Simulation summary

TlAlSc<sub>2</sub> in Fm-3m by MS0 => volume of the unit cell 342.8 Å³, number of formula units Z 4
SnHPO3 in Cc by r2SCAN+rVV10 => volume of the unit cell (Z = 4) 335.0 Å³
K2Ca(CO3)2 in R-3m by r2SCANh => volume of the unit cell (hexagonal axes, Z = 3) 449.1 Å³
Tc<sub>2</sub>CoCdO<sub>6</sub> in Pmc2<sub>1</sub> by r2SCAN+U => volume of the unit cell 218.2 Å³, number of atoms in the cell 20
SnPt<sub>2</sub>Gd in P6<sub>3</sub>/mmc by DFT-r2SCAN => volume of the unit cell (Z = 2) 163.8 Å³
Ag<sub>2</sub>CaS<sub>2</sub> in I4<sub>1</sub>/amd by DFT-PBEsol => volume of the unit cell (Z = 4) 415.9 Å³
D03 Fe3Ga in Fm-3m by DFT-PBE => volume of the unit cell (Z = 4) 194.2 Å³
Al<sub>2</sub>NAs in P-4m2 by PET-OMAD-S (machine-learned potential) => volume of the unit cell (Z = 1) 62.73 Å³